formula & symmetry & functional & remark & result \\
\hline
Al2Se2S & C2/m & r²SCAN+rVV10 shifted to the HSE06 gap & - & 589 nm refractive index along an indicatrix axis inclined at 11° to a 2.41; b-axis refractive index at 589 nm 2.50; refractive index (589 nm, 12° from c) 2.57 \\
ordered W0.2Mo0.8Ge2 & Fmmm & SevenNet-l3i5 (machine-learned potential) & without LO-TO splitting & maximum zone-center phonon frequency (no LO-TO splitting) 265 cm^-1 \\